optPBE-vdW gives antimony at the selenium position (site 2 of 10) in a sheet of Hf3Se10TiZr (sublattice concentration 1/20) (remark: doubtful: it includes the strain energy of another functional's geometry) a substitution energy of 2.3 eV.
PET-OMat-S (machine-learned potential) gives gallium at the silicon position in beta-H3KSi (Pnma) (sublattice concentration 1/8) a substitution energy of 0.6 eV.
LDA gives Cd substituting for Al (12-fold site) in Ti6Ni7Al16 (Fm-3m) (1 in 16) (remark: doubtful: it includes the strain energy of another functional's geometry) a substitution energy of 1.6 eV.
r²SCAN predicts that platinum at the silicon position (next to 3 Co and 6 Ti) in CoSiTi (P-62m) (sublattice concentration 1/9) has a substitution energy of 1.4 eV.
HSE06 predicts that fluorine at the oxygen position (site 1 of 3) in CdO (R3m) (sublattice concentration 1/12) (remark: doubtful: it includes the strain energy of another functional's geometry) has a substitution energy of -1.1 eV.
LDA predicts that cadmium at the magnesium position in MgCu4Sn-type LaMgNi4 (sublattice concentration 1/4) has a substitution energy of 0.1 eV.
revTPSS predicts that Se substituting for O (site 2 of 3) in BaWO4 (P21/m) (1 in 16) (remark: doubtful: it includes the strain energy of another functional's geometry) has a substitution energy of 3.0 eV.
SCAN+rVV10 gives iridium at the titanium position in tistarite (O3Ti2) (sublattice concentration 1/16) (remark: doubtful: it includes the strain energy of another functional's geometry) a substitution energy of 7.5 eV.
r²SCAN predicts that sulfur at the tellurium position in Pt2Se4Te2V (C2/m) (sublattice concentration 1/6) (remark: doubtful: it includes the strain energy of another functional's geometry) has a substitution energy of -0.4 eV.
MACE-MPA-0 (machine-learned potential) gives bromine at the sulfur position in STi (P-6m2) (sublattice concentration 1/18) a substitution energy of 2.2 eV.
PBEsol predicts that Hf substituting for Ti in TiNb2Al2 (P4/mbm) (1 in 6) has a substitution energy of -0.2 eV.
MS-PBEl predicts that Mn substituting for Ti in Tl2InTiCl6 (R-3) (1 in 4) (remark: doubtful: it includes the strain energy of another functional's geometry) has a substitution energy of 0.9 eV.